Calculated properties

According to DFT (PBEsol), InAl3BP5 (#8) has a unit cell volume (Z = 2) of 385.0 Å³ and a volume per atom of 19.25 Å³.

At the rev-vdW-DF2 level, Li2HfS3 (#71) shows a unit cell volume of 207.2 Å³ and a number of atoms in the cell of 12.

At the PET-OMAD-S (machine-learned potential) level, AlGa3As4 (Cm) shows a unit cell volume of 364.4 Å³, a number of formula units Z of 2 and a volume per atom of 22.77 Å³.

At the r2SCAN meta-GGA level, Ti2CuAl5 (#123) shows a unit cell volume of 119.6 Å³ and a number of atoms in the cell of 8.

According to r2SCAN meta-GGA, SrCuZn(PO4)2 (#2) has a unit cell volume (26 atoms) of 303.2 Å³ and a volume per atom of 11.66 Å³.

According to SCAN, mullite-type BiMn2O5 has a unit cell volume (32 atoms) of 367.0 Å³.

According to HSE06 hybrid DFT, TiGe2O6 (#15) has a unit cell volume of 463.7 Å³ and a number of formula units Z of 4.

At the DFT (PBEsol) level, BaCaNb2O6 (P4mm) shows a unit cell volume of 134.0 Å³ and a number of atoms in the cell of 10.

According to r2SCAN meta-GGA, Ca2Au5Ga3 (#115) has a unit cell volume (10 atoms) of 204.6 Å³.

At the r2SCAN+D3(BJ) level, TaSnS3Se (#156) shows a unit cell volume (Z = 1) of 129.8 Å³ and a volume per atom of 21.64 Å³.

At the DFT (PBEsol) level, Sr2Bi2S7 (#74) shows a unit cell volume of 1128 Å³ and a number of formula units Z of 4.

At the HSEsol level, MgLaAg2Al (I-4m2) shows a unit cell volume of 222.4 Å³, a number of formula units Z of 2 and a volume per atom of 22.24 Å³.

According to r2SCAN meta-GGA, VWGe2Si2 (P4mm) has a unit cell volume of 83.29 Å³ and a number of formula units Z of 1.

According to rev-vdW-DF2, moncheite (PtTe2) has a unit cell volume (3 atoms) of 78.86 Å³.

According to HSE06 hybrid DFT, Zr4LiCu (#65) has a unit cell volume of 239.6 Å³ and a number of formula units Z of 2.

According to rVV10, HfTe2 (#186) has a unit cell volume (6 atoms) of 191.2 Å³ and a volume per atom of 31.87 Å³.